DFT results

Calculations on a Sb-site vacancy in Sr₄SbAsO [#107] (growth conditions giving the lowest defect formation energy) with r²SCAN+rVV10 with HSE06 band edges yield a defect formation enthalpy with the Fermi energy at midgap of 0.26 eV.
Calculations on orthorhombic GeS [Pnma] with rev-vdW-DF2 yield a theoretical density of 4.16 g/cm3 and an E_hull (compound itself excluded from the hull) of -82 meV/atom. When GeS (Pnma) is measured, the density is 4.2 g/cm³ (orthorhombic, B16 type).
With DFT-r2SCAN, we obtain for HfFePdAl [#216] a Hf 5d projected DOS at the Fermi level (states/eV per Hf atom) of 0.47, a Fe 3d projected DOS at the Fermi level (states/eV per Fe atom) of 0.76, a Pd 4d projected DOS at the Fermi level (states/eV per Pd atom) of 0.19 and an Al 3p projected DOS at the Fermi level (states/eV per Al atom) of 0.22.
With DFT-r2SCAN, we obtain for the dilute limit of Cu doping in Zr₅Sb₃S [#193] (remark: it replaces S) a solution enthalpy at the solid solubility limit of 0.15 eV and a relaxation volume ΔV_rel of -1.4 Å³ per solute atom.
With DFT-r2SCAN, we obtain for FeAs₂ [#58] a mean Fe on-site force constant of 258 N/m and a mean As on-site force constant of 205 N/m.
Calculations on MgZn₅S₃Se₃ [#156] with PET-OMat-S (machine-learned potential) yield a minimum optical phonon frequency ω_min at the Γ point (imaginary modes negative) of 32.99 cm⁻¹, a mean phonon thermal conductivity κ_ph at a temperature of 300 K of 9.312 W/(m K), an in-plane (⊥ c) lattice thermal conductivity at room temperature of 10.14 W/(m K), a lattice thermal conductivity κ_L along c at room temperature of 7.647 W/(m K) and an average lattice thermal conductivity of the isotopically pure crystal at room temperature of 9.617 W/(m K).
With DFT-r2SCAN, we obtain for Hf₂Ni₂InBi [#122] a bulk/shear modulus ratio of 1.69, a v_l of 4.45 km/s, a transverse sound velocity of 2.56 km/s, a mean sound speed of 2.84 km/s, a Debye temperature T_D of 315 K and a minimal lattice thermal conductivity (k_min) of 0.74 W/(m K).
With r²SCAN+rVV10, we obtain for K₅AsS₄Br₂ [#38] an electron effective mass m_e* along the b direction of 0.96 m₀, an electron effective mass along [001] of 2.0 m₀ and a m_e* along a of 18 m₀.
With DFT-HSE06, we obtain for Sr₃GeO [#62] a calculated band-gap energy of 0.9 eV.
Calculations on Sr₂GaSbP [#11] with r²SCAN+rVV10 yield an interband imaginary permittivity ε″ at 0.5 eV of 2.1, an interband imaginary permittivity ε″ at 0.75 eV of 2.2, an interband imaginary permittivity ε″ at 1 eV of 4.0, an interband imaginary permittivity ε″ at 1.25 eV of 5.8, an interband imaginary permittivity ε″ at 1.5 eV of 5.0 and an interband imaginary permittivity ε″ at 2 eV of 6.9.
With DFT-PBEsol, we obtain for Li3H3As2 [Pm] a formation enthalpy of -0.3 eV atom⁻¹.
With DFT-r2SCAN, we obtain for MnPd7Sb2Te2 [I4/mmm] a magnetic polarization J of 0.21 T and a degree of spin polarisation at the Fermi energy of 16 %.
With DFT-r2SCAN, we obtain for SrTb₂O₄ [#62] a heat capacity per unit mass at constant volume and 298 K of 0.314 J/(g K).
With r²SCAN+rVV10, we obtain for cubic LaPt₂(111)/hexagonal AlN(112̄0) a shortest interatomic distance across the interface of 2.37 Å and an interfacial dipole shift of -1.31 eV.
With DFT-r2SCAN, we obtain for CsMn₂SbBr₂ [#35] a theoretical density of 4.73 g/cm3, an E_hull (compound itself excluded from the hull) of 77 meV/atom, an energy of cohesion of 3.08 eV atom⁻¹ and a DOS at E_F of 0.17 per eV per atom.
With DFT-r2SCAN, we obtain for Ti3Ni [Cmcm] a volume-normalised absorption cross-section of a small spherical particle in water over 400–700 nm of 12 μm²/μm³ and a volume-normalised absorption cross-section of a small spherical particle in water over 700–1350 nm of 4.0 μm²/μm³.
With r²SCAN+rVV10 with HSE06 band edges, we obtain for an α-CaF₂(111)/scheelite-type CaZnF₄(101) stack, coincidence cell 2 a VBO (film − the substrate) of 0.00658 eV and a CBO (film − the substrate) of 1.68 eV.
Calculations on p-type transport in SrTaAsO₆ [#149] with HSE06 with spin–orbit coupling (remark: The holes are so heavy that they may hop rather than move in bands, which the calculation assumes) yield a thermoelectric power (TEP) at 600 K with doping of 1e+18 per cubic centimetre of 853 μV/K, a thermoelectric power (TEP) at 600 K with doping of 1e+19 per cubic centimetre of 654 μV/K, a thermoelectric power (TEP) at 600 K with doping of 1e+20 per cubic centimetre of 456 μV/K and a thermoelectric power (TEP) at 600 K with doping of 1e+21 per cubic centimetre of 257 μV/K.
Calculations on C₁₆H₁₅BrN₂S₂ [#2] with r²SCAN+rVV10 yield an effective mass of electrons of 2.70 m₀.
Calculations on PtTe3 [P4/mmm] with DFT-PBEsol yield a mean atomic volume of 25 Å3/atom.
Calculations on YbSiO₃ [#221] with DFT-r2SCAN yield a minimum Si–O interatomic distance of 1.80 Å and a minimum Yb–O interatomic distance of 2.55 Å.
Calculations on C₁₄H₃₂Gd₂O₂₈ [#2] with r²SCAN+rVV10 yield a magnetic polarization J of 0.25 T.
Calculations on YIrZn [#189] with DFT-r2SCAN yield a color coordinate L* of 80, a color coordinate a* of 2, a color parameter b* of 0.00 and a CIE 1976 a,b chroma of 2.
Calculations on CsCl-type PrMg(110)/full-Heusler Co₂MnGe(110) with r²SCAN+rVV10 yield an ideal work of separation of 2.47 J/m², a shortest interatomic distance across the interface of 2.66 Å and a ΔΦ (film relative to the substrate) of -1.25 eV.